Computed values

Compound  Space group  System  Functional  Result
Ir₂Pd₃PtFe₂  Pmmm  constrained to the Fe₂PtPd₃Ni₂ lattice  DFT (r2SCAN)  net magnetization 1.12 μB per atom
SnCuY₃S₇  P6₃  -  r2SCAN with spin–orbit coupling  undoped a-axis Seebeck coefficient at 900 K -187 μV K⁻¹; thermoelectric power of the undoped crystal parallel to the c axis at 900 K -1044 μV K⁻¹
Sc2S  P4/nmm  -  HISS  lowest q = 0 optical phonon frequency ν_opt (minus sign if imaginary) 116.1 cm-1
ZnSe0.8125Te0.1875/In0.0625Al0.4375Ga0.5P0.75Sb0.25 on Ge(110)  -  -  HSE06 with spin–orbit coupling  valence band offset of ZnSe₀.₈₁₂₅Te₀.₁₈₇₅ with respect to In₀.₀₆₂₅Al₀.₄₃₇₅Ga₀.₅P₀.₇₅Sb₀.₂₅ -0.502 eV; computed band gap of ZnSe₀.₈₁₂₅Te₀.₁₈₇₅ 2.020 eV; computed band gap of In₀.₀₆₂₅Al₀.₄₃₇₅Ga₀.₅P₀.₇₅Sb₀.₂₅ 1.618 eV